* SnAg2SeS2 [Cmc21, No. 36]: r2SCAN+rVV10 isochoric heat capacity CV at T = 50 K 64.8 J/(mol K), isochoric heat capacity CV at T = 100 K 101.4 J/(mol K), isochoric heat capacity CV at T = 200 K 131.4 J/(mol K), isochoric heat capacity CV at T = 298 K 140.4 J/(mol K), isochoric heat capacity CV at T = 600 K 147.0 J/(mol K), isochoric heat capacity CV at T = 1000 K 148.8 J/(mol K)
* TiGe2O6 [C2/c, No. 15]: r²SCAN isochoric heat capacity CV at T = 50 K 23.4 J/(mol K), isochoric heat capacity CV at T = 100 K 63.0 J/(mol K), isochoric heat capacity CV at T = 200 K 123.3 J/(mol K), isochoric heat capacity CV at T = 298 K 158.4 J/(mol K), isochoric heat capacity CV at T = 600 K 201.6 J/(mol K), isochoric heat capacity CV at T = 1000 K 215.1 J/(mol K)